Computed values

[r2SCAN] monoclinic GaLa₂O₆Sc (#14): closest Ga–O contact distance = 1.99 Å, closest Sc–O contact distance = 2.08 Å, closest La–O contact distance = 2.40 Å
[PBEsol] hexagonal AgTeTl (#187) (remark: without LO-TO splitting): maximum zone-center phonon frequency (no LO-TO splitting) = 156 1/cm
[r2SCAN] monoclinic CoLa₈Ni₂Ru (#10): CIELAB lightness = 78, redness (a*) = 0.00, b* value = 0.00, CIELAB chroma C* = 0.00
[r²SCAN+U+rVV10] monoclinic Cl₆SnTiTl (#15): average Bader volume per Tl atom = 32.9 Å^3, average Bader volume per Ti atom = 9.7 Å^3, average Bader volume per Sn atom = 24.1 Å^3, average Bader volume per Cl atom = 31.5 Å^3
[r²SCAN shifted to the HSE06 gap] monoclinic F₈K₂Pt (#12): calculated absorption onset relative to the band gap = 0.01 eV, direct absorption edge (α = 10 μm⁻¹) = 2.43 eV, absorption coefficient at 589 nm from direct transitions = 0.26 per μm, ideal solar conversion efficiency of a 0.5 micron thick PV cell without phonon-assisted absorption = 14.4 %
[HSE06+D3(BJ)] trigonal NbS₄Ta (#164), biaxial ε∥ = +2%, (0001) plane: volume = 18.5 Å3/atom
[r²SCAN+rVV10] monoclinic OTe₂Y₂ (#12): calculated minimum direct band gap = 0.66 eV, calculated band gap in the presence of spin-orbit coupling = 0.32 eV
[r2SCAN] Cu2HgSiSe4 (I-42m): vibrational Helmholtz free energy at 50 K = 28 meV per atom, vibrational Helmholtz free energy at 100 K = 22 meV per atom, vibrational Helmholtz free energy at 200 K = -2 meV per atom, vibrational Helmholtz free energy at 298 K = -37 meV per atom, vibrational Helmholtz free energy at 600 K = -186 meV per atom, vibrational Helmholtz free energy at 1000 K = -443 meV per atom
[r²SCAN+rVV10] amorphous Si59P25Al16 oxide (remark: a learned potential made the glass): average Born effective charge of Al = 2.75 e, average Born effective charge of O = -1.56 e, average Born effective charge of P = 3.42 e, average Born effective charge of Si = 3.25 e
[HSE06 with spin–orbit coupling] MgZn3W4O16 (P2), holes: Seebeck coefficient at 600 K and a carrier concentration of 1e+18 cm⁻³ = 782 μV/K, Seebeck coefficient at 600 K and a carrier concentration of 1e+19 cm⁻³ = 583 μV/K, Seebeck coefficient at 600 K and a carrier concentration of 1e+20 cm⁻³ = 386 μV/K, Seebeck coefficient at 600 K and a carrier concentration of 1e+21 cm⁻³ = 195 μV/K
[r2SCAN] orthorhombic HfLa₂O₅ (#62): enthalpy of formation = -3.77 eV per atom
[r²SCAN+rVV10] orthorhombic Cu₂MgS₃SeSi (#31): volumetric mass density = 3.83 g/cm3, E_hull (compound itself excluded from the hull) = 19 meV per atom, cohesive energy Ec = 4.14 eV per atom